Computed values

In2SnSe (space group I-42d) | r2SCAN+rVV10 (remark: without scattering by electrons) | lattice thermal conductivity along a at 300 K by the Boltzmann equation in r2SCAN: 4.07 W/(m K) | lattice thermal conductivity along b at 300 K by the Boltzmann equation in r2SCAN: 4.07 W/(m K) | lattice thermal conductivity along c at 300 K by the Boltzmann equation in r2SCAN: 3.70 W/(m K) | mean lattice thermal conductivity with one isotope of each element at 300 K by the Boltzmann equation in r2SCAN: 3.97 W/(m K) | lattice thermal conductivity in its best direction at 300 K by the Boltzmann equation in r2SCAN: 4.07 W/(m K)
Li2RuF6 (space group P42/mnm) | r2SCAN meta-GGA | calculated band gap: 0.78 eV
cubic GaAs, C on the As site neighboring a Ga vacancy | HSE06 hybrid DFT (remark: C_As–v_Ga(0) can rearrange into a lower defect; the host may rearrange around C_As–v_Ga(0); C_As–v_Ga can rearrange into a lower defect; shallow levels aren't counted) | highest stable charge: 0 e
ilmenite MgTiO3 | PBE0 | static dielectric constant: 18.1; vs experimental value: static permittivity = 17 (ceramic, at 1 MHz)
CaMn2C2 (space group Fddd) | r2SCAN+SOC | magnetic anisotropy constant: 0.22 MJ/m³ | magnetic anisotropy energy: 0.043 meV per magnetic atom
RuCo2PtRh2Al6 (space group Pmm2) | HSEsol | density of states within about 0.4 eV of the Fermi level: 0.231 states/eV per atom
CsCoCl3·2H2O (space group Pcca) | HSE06 hybrid DFT | calculated band gap: 4.67 eV
ordered AlAs0.5Sb0.5 (space group Pmn21), at 4.5 GPa | GGA-PBEsol | lowest optical phonon at the zone centre (negative if imaginary): 24.23 cm⁻¹ | mean lattice thermal conductivity at 300 K: 15.62 W/(m K) | mean lattice thermal conductivity at 300 K with a single isotope of each element: 15.75 W/(m K)
AgPtPuO6 (space group P-31c) | r2SCAN meta-GGA | formation energy: -1.33 eV/atom
herzenbergite (SnS), under biaxial strain of -3.6% in the (010) plane, other dimensions fixed | r2SCAN meta-GGA | energy relative to the unstrained cell: 12.44 meV/atom | mean in-plane stress, positive in tension: -2.450 GPa
Rb3LiCe2O6 (space group C2/m) | r2SCAN meta-GGA | nearest neighbours (Ce–O): 2.27 Å | nearest neighbours (Li–O): 2.42 Å | nearest neighbours (Rb–O): 2.82 Å
MoPd5Zn4 (space group P4/mmm) | r2SCAN meta-GGA | volume: 14.1 Å³/atom